DFT results

With r2SCAN meta-GGA, we obtain for In3AsS2 in Immm a unit cell volume of 269.4 Å³ and a number of atoms in the cell of 12.